Calculated properties

galena (PbS) (Fm-3m)
functional: hybrid DFT (HSE06)
conventional cell volume: 212.4 Å³
number of atoms in the cell: 8

orthorhombic ZrO2 (Pbca)
functional: DFT (PBEsol)
conventional cell volume: 317.2 Å³
number of atoms in the cell: 24
volume per atom: 13.22 Å³

rhombohedral Cu4CsSb2 (R-3m)
functional: r2SCAN+rVV10
conventional cell volume (hexagonal axes): 461.4 Å³
number of formula units Z: 3

orthorhombic CdTe (Fddd)
functional: DFT (PBE)
conventional cell volume (Z = 16): 1519 Å³
volume per atom: 47.48 Å³

monoclinic Al3Pt2Y2 (C2/m)
functional: DFT (r2SCAN)
conventional cell volume: 272.4 Å³
number of formula units Z: 2
volume per atom: 19.46 Å³

trigonal Re2CaO8 (P-3m1)
functional: PET-OMat-S+D3(BJ) (machine-learned potential)
conventional cell volume (Z = 1): 179.2 Å³
volume per atom: 16.29 Å³

tetragonal Sn2CGe (P-4m2)
functional: DFT (r2SCAN)
conventional cell volume (Z = 1): 87.49 Å³

CaAl2Si2-type BaCd2As2 (P-3m1)
functional: MACE-MPA-0 (machine-learned potential)
conventional cell volume: 141.7 Å³
number of atoms in the cell: 5

orthorhombic PbMg2Ba2Ge (Imma)
functional: DFT (r2SCAN)
conventional cell volume: 758.0 Å³
number of formula units Z: 4

ScWFe4 (F-43m)
functional: DFT (r2SCAN)
conventional cell volume: 324.7 Å³
number of formula units Z: 4
volume per atom: 13.53 Å³

monoclinic AuPt5Ba2 (P2/m)
functional: DFT (r2SCAN)
conventional cell volume: 200.5 Å³
number of formula units Z: 1

trigonal Ga2In4Sb3As3 (P3m1)
functional: DFT (PBEsol)
conventional cell volume: 353.6 Å³
number of atoms in the cell: 12

Mo5As4 (I4/m)
functional: DFT (r2SCAN)
conventional cell volume (18 atoms): 305.3 Å³

trigonal InB5N6 (P3m1)
functional: DFT (PBE)
conventional cell volume (12 atoms): 89.40 Å³

cubic TlLi3 (Fm-3m)
functional: DFT (PBEsol)
conventional cell volume: 284.5 Å³
number of formula units Z: 4

orthorhombic Ni3CoTi4 (Amm2)
functional: EAM (force field)
conventional cell volume (16 atoms): 228.2 Å³
volume per atom: 14.26 Å³

tetragonal PtCoY2C (P4/mmm)
functional: GAM
conventional cell volume: 90.08 Å³
number of formula units Z: 1

orthorhombic MnHgBeTe3 (Imm2)
functional: revPBE0
remark: not the ground state
conventional cell volume: 364.2 Å³
number of atoms in the cell: 12

RbYbSe2 (P63/mmc)
functional: hybrid DFT (HSE06)
conventional cell volume (8 atoms): 236.3 Å³

rock salt ZrN
functional: DFT (PBE)
conventional cell volume: 97.09 Å³
number of formula units Z: 4
volume per atom: 12.14 Å³

antifluorite Li2Te
functional: r2SCAN+rVV10
conventional cell volume (Z = 4): 272.4 Å³

monoclinic Cd2K2OSe2 (C2/m)
functional: r2SCAN+rVV10
conventional cell volume: 345.1 Å³
number of atoms in the cell: 14
volume per atom: 24.65 Å³

orthorhombic Ga3In2Sb2As3 (Imm2)
functional: DFT (PBE)
conventional cell volume (20 atoms): 571.3 Å³

Cd5Se2Te3 (I-4m2)
functional: PET-OMAD-S (machine-learned potential)
conventional cell volume: 634.2 Å³
number of atoms in the cell: 20
volume per atom: 31.71 Å³